Within HSE, CdMnH₂Cl₈ (#12) is found to have a computed E_g (direct) of 1.98 eV.